Computed values

When Li4SrP2 [R-3m] (ion: Li, by: vacancy, directions: 1) is calculated with a learned potential (on structures that it relaxed and DFT didn't), the Em(V_Li) along the lowest-barrier path (MLIP) is 0.18 eV.